We ran r2SCAN+rVV10 on KGaPaBr6 (space group P-31c) and found that its number of electrons in occupied 5f states per Pa atom is 1.8, its occupied Pa 5f band center relative to the valence band maximum is -1.26 eV, its number of electrons in occupied 4p states per Br atom is 5.3 and its occupied Br 4p band center relative to the valence band maximum is -3.43 eV. When substitutional C on the Si site in sinoite (disilicon dinitride oxide) is calculated with r2SCAN with HSE06 band edges, the no. of unpaired electrons for defect charge +1 is 1, the no. of unpaired electrons for defect charge 0 is 0.00 and the no. of unpaired electrons for defect charge -2 is 0.00. We ran r2SCAN on Zr3Ni4Sb2As2 (space group I-42m) (at 300 K) and found that its frequency at 50% cumulative lattice thermal conductivity is 62 cm⁻¹ and its frequency at 90% cumulative lattice thermal conductivity is 157 cm⁻¹. We ran r2SCAN on Sc5Ni2As (space group I4/mcm) and found that its L* value is 73, its a* is 6, its colour coordinate b* is 4 and its colour coordinate C* (CIELAB) is 7. We ran PBEsol on FePtF6 (space group R-3) (on the lattice of CuPtF6) and found that its net magnetic moment μ is 0.50 Bohr magnetons per atom. We ran RS-DDH on NaBaSF (space group P4/nmm) (+3.6% uniaxial strain along [001]) and found that its theoretical min. direct gap is 5.258 eV. We ran r2SCAN+rVV10 on Fm-3m Li3Sb(100) deposited on Pnna GeAsSe(001) and found that its interface separation energy is 0.501 J/m², its shortest nearest-neighbour distance across the interface is 2.55 Å and its dipole potential step across the interface is -1.51 eV. When YAuTe2 (space group P-421m) is calculated with r2SCAN+rVV10 shifted to the HSE06 gap, the static refractive index n(0) is 3.44, the ion-clamped dielectric constant is 11.9, the n at 589 nm is 4.28, the long-wavelength Δn is 0.219, the birefringence (λ = 589 nm) is 0.116 and the photon energy at which the direct absorption coefficient reaches 1 μm⁻¹ is 0.89 eV.